First-principles data

TaMoO₄ (No. 109) was studied in r2SCAN, where its cell volume V equals 284.6 Å³, its number of atoms in the cell equals 24 and its volume per atom equals 11.86 Å³. Ba₃MnN₃ (No. 176) was studied in r2SCAN, where its cell volume V (14 atoms) equals 318.5 Å³. Zn₄P₂Sb₃As₃ (No. 1) was studied in PET-OMAD-S (machine-learned potential), where its cell volume V equals 287.8 Å³, its number of formula units Z equals 1 and its volume per atom equals 23.99 Å³. Within r2SCAN, LiCu3N (Pm-3m) is found to have a cell volume V (Z = 1) of 57.45 Å³. InGaAl₈As₄Sb₆ (No. 6) was studied in PBEsol, where its cell volume V equals 542.3 Å³ and its number of formula units Z equals 1. K₂PbCd₂Te₄ (No. 12) was studied in PBEsol, where its cell volume V equals 616.3 Å³, its number of atoms in the cell equals 18 and its volume per atom equals 34.24 Å³. Within r2SCAN, Ti₂NCl₂ MXene is found to have a cell volume V of 78.75 Å³ and a number of formula units Z of 1. K₂HBr₅ (No. 69) was studied in r2SCAN+rVV10, where its cell volume V (32 atoms) equals 969.0 Å³. Within r2SCAN, Nd₄Ni₄In (No. 71) is found to have a cell volume V of 396.5 Å³ and a number of atoms in the cell of 18. Within SevenNet-0 (machine-learned potential), LiYPdPb (No. 216) is found to have a cell volume V (Z = 4) of 321.7 Å³ and a volume per atom of 20.11 Å³. rock-salt BaS (Fm-3m) was studied in r2SCAN, where its cell volume V (8 atoms) equals 267.4 Å³. KTlI₂ (No. 160) was studied in PBEsol, where its cell volume V (hexagonal axes) equals 507.6 Å³ and its number of formula units Z equals 3. IrNiCu₂ (No. 99) was studied in r2SCAN+rVV10, where its cell volume V (4 atoms) equals 47.54 Å³. Cu2CdSnTe4 (I-42m) was studied in HSE06, where its cell volume V equals 488.1 Å³ and its number of formula units Z equals 2. Ga₂Al₂AsP₃ (No. 6) was studied in WC, where its cell volume V (8 atoms) equals 170.1 Å³ and its volume per atom equals 21.27 Å³. Within r2SCAN+U+rVV10, NaCrPO₄ (No. 15) is found to have a cell volume V of 321.2 Å³ and a number of formula units Z of 4. Fr₂RbH₃ (No. 139) was studied in r2SCAN+D3(BJ)-ATM, where its cell volume V equals 375.9 Å³ and its number of formula units Z equals 2. Within r2SCAN+rVV10, CsTl3Po2 (Immm) is found to have a cell volume V of 981.1 Å³ and a number of formula units Z of 4. Within HSE06, Cs₂Rb₂RhO₄ (No. 8) is found to have a cell volume V of 423.8 Å³ and a number of atoms in the cell of 18. K₂SnNbO₆ (No. 225) was studied in PET-OMAD-S (machine-learned potential), where its cell volume V equals 527.4 Å³, its number of formula units Z equals 4 and its volume per atom equals 13.18 Å³. HgMg₂S₂Se (No. 44) was studied in PW91, where its cell volume V (Z = 2) equals 311.6 Å³ and its volume per atom equals 25.97 Å³. Sc₂O (No. 227) was studied in PBEsol, where its cell volume V (Z = 16) equals 724.8 Å³. Within vdW-DF2, disodium hexatitanate (Na₂Ti₆O₁₃) (No. 12) is found to have a cell volume V of 542.6 Å³ and a number of formula units Z of 2. Within PBEsol, AlBNP (Cm) is found to have a cell volume V of 189.2 Å³ and a number of atoms in the cell of 16. Zn₄S₂SeTe (No. 12) was studied in PET-OMat-S (machine-learned potential), where its cell volume V equals 309.7 Å³ and its number of formula units Z equals 2. SnNb₅Se₈ (No. 12) was studied in r2SCAN, where its cell volume V (28 atoms) equals 587.7 Å³. Within PBEsol+SOC, Cs₂MgH₄ (No. 139) is found to have a cell volume V (14 atoms) of 261.8 Å³ and a volume per atom of 18.70 Å³. Within PBEsol, Sr₄Ti₂TaNbO₁₂ (No. 139) is found to have a cell volume V (40 atoms) of 498.6 Å³ and a volume per atom of 12.47 Å³. ordered MoS₁.₅Te₀.₅ (No. 156) was studied in r2SCAN+D3(BJ), where its cell volume V (6 atoms) equals 117.0 Å³. Rh₄IrIn₅ (No. 123) was studied in r2SCAN, where its cell volume V equals 165.1 Å³ and its number of atoms in the cell equals 10. Within r2SCAN, Zr₄NiGa (No. 97) is found to have a cell volume V of 231.6 Å³ and a number of atoms in the cell of 12. Within r2SCAN, TiVO₄ (No. 8) is found to have a cell volume V (Z = 4) of 280.3 Å³.